According to r²SCAN, RhPd2PtGa2 (space group Pmc21, orthorhombic) has a Drude plasma frequency of 3.47 eV, an RMS Fermi velocity of 4.33 ×10⁵ m/s, a product of resistivity and mean free path of 19.3 ×10⁻¹⁶ Ω m², a minimum plasma frequency of 2.72 eV, a highest plasma frequency ωp in any direction of 4.46 eV and a ρλ product along the best axis of 12.7 ×10⁻¹⁶ Ω m².